First-principles data

At the DFT (r2SCAN) level, W4Mn [I4/m, #87] (remark: metallic, and in good metals electrons carry most of the heat) shows a bulk/shear modulus ratio of 2.22, a longitudinal sound velocity vL of 4.85 km s⁻¹, a shear-wave speed cs of 2.57 km s⁻¹, a vm of 2.87 km s⁻¹, a Debye temp. of 344 K and a minimum lattice thermal conductivity of 0.90 W m-1 K-1.
At the r²SCAN+rVV10 level, CuAu-I ordered In0.5Ga0.5As shows a bulk/shear modulus ratio of 1.84, a longitudinal sound velocity vL of 4.56 km s⁻¹, a shear-wave speed cs of 2.56 km s⁻¹, a vm of 2.85 km s⁻¹, a Debye temp. of 289 K and a minimum lattice thermal conductivity of 0.63 W m-1 K-1.
At the r²SCAN+rVV10 level, C8H8FNO [Cc, #9] shows a bulk/shear modulus ratio of 2.74, a longitudinal sound velocity vL of 3.69 km s⁻¹, a shear-wave speed cs of 1.83 km s⁻¹, a vm of 2.05 km s⁻¹, a Debye temp. of 289 K and a minimum lattice thermal conductivity of 0.92 W m-1 K-1.
At the r²SCAN+rVV10 level, C4H8BNaO4 [C2/c] shows a bulk/shear modulus ratio of 1.99, a longitudinal sound velocity vL of 3.82 km s⁻¹, a shear-wave speed cs of 2.09 km s⁻¹, a vm of 2.34 km s⁻¹, a Debye temp. of 339 K and a minimum lattice thermal conductivity of 1.1 W m-1 K-1.
At the DFT (r2SCAN) level, Pt9CuAl2 [P4/mmm, #123] (remark: metallic, and in good metals electrons carry most of the heat) shows a bulk/shear modulus ratio of 2.86, a longitudinal sound velocity vL of 4.51 km s⁻¹, a shear-wave speed cs of 2.20 km s⁻¹, a vm of 2.47 km s⁻¹, a Debye temp. of 301 K and a minimum lattice thermal conductivity of 0.83 W m-1 K-1.
At the DFT (r2SCAN) level, DyNi10Si2 [P4/nmm, #129] (remark: metallic, and in good metals electrons carry most of the heat) shows a bulk/shear modulus ratio of 2.25, a longitudinal sound velocity vL of 5.81 km s⁻¹, a shear-wave speed cs of 3.07 km s⁻¹, a vm of 3.43 km s⁻¹, a Debye temp. of 450 K and a minimum lattice thermal conductivity of 1.3 W m-1 K-1.
According to DFT (r2SCAN), MgHf2Zn6 [P6/mmm, #191] (remark: metallic, and in good metals electrons carry most of the heat) has a bulk/shear modulus ratio of 1.55, a longitudinal sound velocity vL of 4.68 km s⁻¹, a shear-wave speed cs of 2.76 km s⁻¹, a vm of 3.05 km s⁻¹, a Debye temp. of 357 K and a minimum lattice thermal conductivity of 0.87 W m-1 K-1.
According to DFT (r2SCAN), Ag2ScGaS4 [I-4] has a bulk/shear modulus ratio of 4.64, a longitudinal sound velocity vL of 4.44 km s⁻¹, a shear-wave speed cs of 1.82 km s⁻¹, a vm of 2.05 km s⁻¹, a Debye temp. of 216 K and a minimum lattice thermal conductivity of 0.56 W m-1 K-1.
At the DFT (r2SCAN) level, Ag3(SO4)F [P-43m, #215] shows a bulk/shear modulus ratio of 10.1, a longitudinal sound velocity vL of 3.78 km s⁻¹, a shear-wave speed cs of 1.12 km s⁻¹, a vm of 1.28 km s⁻¹, a Debye temp. of 158 K and a minimum lattice thermal conductivity of 0.58 W m-1 K-1.
According to r²SCAN+rVV10, HgGa4Sb4Te [R3m, #160] has a bulk/shear modulus ratio of 1.82, a longitudinal sound velocity vL of 3.86 km s⁻¹, a shear-wave speed cs of 2.17 km s⁻¹, a vm of 2.42 km s⁻¹, a Debye temp. of 233 K and a minimum lattice thermal conductivity of 0.48 W m-1 K-1.
According to DFT (r2SCAN), Zr3RhPtAuZn3 [P-6, #174] (remark: metallic, and in good metals electrons carry most of the heat) has a bulk/shear modulus ratio of 2.70, a longitudinal sound velocity vL of 4.67 km s⁻¹, a shear-wave speed cs of 2.32 km s⁻¹, a vm of 2.61 km s⁻¹, a Debye temp. of 300 K and a minimum lattice thermal conductivity of 0.77 W m-1 K-1.
According to DFT (r2SCAN), Ca3Zn8Al3 [Immm] (remark: metallic, and in good metals electrons carry most of the heat) has a bulk/shear modulus ratio of 1.65, a longitudinal sound velocity vL of 5.03 km s⁻¹, a shear-wave speed cs of 2.91 km s⁻¹, a vm of 3.23 km s⁻¹, a Debye temp. of 364 K and a minimum lattice thermal conductivity of 0.86 W m-1 K-1.
According to DFT (r2SCAN), Ag2ZrS3 [C2/m] has a bulk/shear modulus ratio of 3.68, a longitudinal sound velocity vL of 3.19 km s⁻¹, a shear-wave speed cs of 1.43 km s⁻¹, a vm of 1.61 km s⁻¹, a Debye temp. of 172 K and a minimum lattice thermal conductivity of 0.43 W m-1 K-1.
At the DFT (r2SCAN) level, LuAl [Pbcm, #57] (remark: metallic, and in good metals electrons carry most of the heat) shows a bulk/shear modulus ratio of 1.45, a longitudinal sound velocity vL of 4.28 km s⁻¹, a shear-wave speed cs of 2.57 km s⁻¹, a vm of 2.84 km s⁻¹, a Debye temp. of 303 K and a minimum lattice thermal conductivity of 0.67 W m-1 K-1.
According to DFT (r2SCAN), Y8PdCu2 [C2/m] (remark: metallic, and in good metals electrons carry most of the heat) has a bulk/shear modulus ratio of 2.78, a longitudinal sound velocity vL of 3.80 km s⁻¹, a shear-wave speed cs of 1.87 km s⁻¹, a vm of 2.10 km s⁻¹, a Debye temp. of 211 K and a minimum lattice thermal conductivity of 0.47 W m-1 K-1.
At the DFT (r2SCAN) level, TaRhGa2 [P4/mmm, #123] (remark: metallic, and in good metals electrons carry most of the heat) shows a bulk/shear modulus ratio of 2.51, a longitudinal sound velocity vL of 4.97 km s⁻¹, a shear-wave speed cs of 2.53 km s⁻¹, a vm of 2.84 km s⁻¹, a Debye temp. of 344 K and a minimum lattice thermal conductivity of 0.92 W m-1 K-1.
According to DFT (r2SCAN), SrCa5Zn4 [P4/mmm] (remark: metallic, and in good metals electrons carry most of the heat) has a bulk/shear modulus ratio of 1.54, a longitudinal sound velocity vL of 4.06 km s⁻¹, a shear-wave speed cs of 2.40 km s⁻¹, a vm of 2.65 km s⁻¹, a Debye temp. of 258 K and a minimum lattice thermal conductivity of 0.52 W m-1 K-1.
At the DFT (r2SCAN) level, Cu3ZnF8 [P1, #1] shows a bulk/shear modulus ratio of 2.59, a longitudinal sound velocity vL of 3.83 km s⁻¹, a shear-wave speed cs of 1.93 km s⁻¹, a vm of 2.17 km s⁻¹, a Debye temp. of 280 K and a minimum lattice thermal conductivity of 0.80 W m-1 K-1.
According to DFT (r2SCAN), Zn3MnS4 [P3m1, #156] has a bulk/shear modulus ratio of 2.47, a longitudinal sound velocity vL of 5.35 km s⁻¹, a shear-wave speed cs of 2.74 km s⁻¹, a vm of 3.07 km s⁻¹, a Debye temp. of 337 K and a minimum lattice thermal conductivity of 0.82 W m-1 K-1.
At the DFT (r2SCAN) level, Fe6IrGe [P4/mmm, #123] (remark: metallic, and in good metals electrons carry most of the heat) shows a bulk/shear modulus ratio of 2.55, a longitudinal sound velocity vL of 5.03 km s⁻¹, a shear-wave speed cs of 2.55 km s⁻¹, a vm of 2.86 km s⁻¹, a Debye temp. of 366 K and a minimum lattice thermal conductivity of 1.0 W m-1 K-1.
At the DFT (r2SCAN) level, SrPtSn2Si [I4mm, #107] (remark: metallic, and in good metals electrons carry most of the heat) shows a bulk/shear modulus ratio of 2.16, a longitudinal sound velocity vL of 4.04 km s⁻¹, a shear-wave speed cs of 2.16 km s⁻¹, a vm of 2.42 km s⁻¹, a Debye temp. of 251 K and a minimum lattice thermal conductivity of 0.57 W m-1 K-1.
According to r²SCAN+rVV10, C2H12N6O6S2Zn [Fdd2, #43] has a bulk/shear modulus ratio of 3.04, a longitudinal sound velocity vL of 4.87 km s⁻¹, a shear-wave speed cs of 2.33 km s⁻¹, a vm of 2.62 km s⁻¹, a Debye temp. of 357 K and a minimum lattice thermal conductivity of 1.1 W m-1 K-1.
According to DFT (r2SCAN), VNi3Ir [Cm, #8] (remark: metallic, and in good metals electrons carry most of the heat) has a bulk/shear modulus ratio of 2.32, a longitudinal sound velocity vL of 5.73 km s⁻¹, a shear-wave speed cs of 3.00 km s⁻¹, a vm of 3.36 km s⁻¹, a Debye temp. of 440 K and a minimum lattice thermal conductivity of 1.3 W m-1 K-1.
At the r²SCAN+rVV10 level, BaTbAgS3 [C2/m, #12] shows a bulk/shear modulus ratio of 2.06, a longitudinal sound velocity vL of 4.33 km s⁻¹, a shear-wave speed cs of 2.35 km s⁻¹, a vm of 2.62 km s⁻¹, a Debye temp. of 269 K and a minimum lattice thermal conductivity of 0.60 W m-1 K-1.